| formula | method | remark | computed slab gap [eV] |
|---|---|---|---|
| amorphous SiO$_2$/largely crystalline HfO$_2$ stack with an La–Tm oxide layer, 50% La and 50% Tm | r²SCAN with HSE06's opening | a learned potential made the glass; 4f levels left out | 5.004 |
| amorphous SiO2/largely crystalline HfO2 with an oxide layer of 50% Al and 50% Ca, at 3.6×10¹⁴ cations/cm² | r²SCAN with HSE06's opening | a learned potential made the glass; this method failed its lab check | 4.996 |